Computed values

* PON in P212121: r²SCAN energy separation to the next conduction band at the CBM 0.22 eV, smallest separation ΔE_min to the next band for near-edge hole states 0.00 eV, mh* along the lightest direction 1.68 m₀, hole effective mass in the heaviest direction 11.58 m₀, absolute VBM offset between spin channels 0.00 eV, energy separation between the highest and second-highest valence bands at the VBM k-point 0.04 eV
* SrHfO3 in Pnma: r²SCAN energy separation to the next conduction band at the CBM 0.04 eV, smallest separation ΔE_min to the next band for near-edge hole states 0.00 eV, mh* along the lightest direction 3.19 m₀, hole effective mass in the heaviest direction 4.07 m₀, absolute VBM offset between spin channels 0.00 eV, energy separation between the highest and second-highest valence bands at the VBM k-point 0.04 eV